Computed values

Formula & Space group & Case & Theory & Net moment [μB per atom] \\
\hline
Mn2NiO8 & P-3 & sheet, 1 layer & r²SCAN & 0.18 \\